DFT results

Ag1 Al2 Ta1 (space group P4/mmm) by OFR2 → E_f -0.2 eV per atom
Ba2 Gd1 Nb1 O6 (space group I4/m) by r2SCAN → E_f -3.3 eV per atom
Ir2 La1 Nb1 Ta1 (space group I-4m2) by PET-OMAD-S (machine-learned potential) → E_f -0.5 eV per atom
Ag12 Sn1 Zn3 (space group P4/mmm) by LDA (remark: doubtful: it includes the strain energy of another functional's geometry) → E_f 0.0 eV per atom
Au3 Rh1 Zn6 (space group P2_1/m) by r2SCAN → E_f -0.2 eV per atom
Au2 Ba5 N2 (space group C2/m) by r²SCAN+rVV10 → E_f -0.7 eV per atom
W2VSi2Ge (space group Cmmm) by AM05 (remark: doubtful: it includes the strain energy of another functional's geometry) → E_f 0.0 eV per atom
U3Ta2NbC6 (space group C2/m) by r2SCAN → E_f -0.6 eV per atom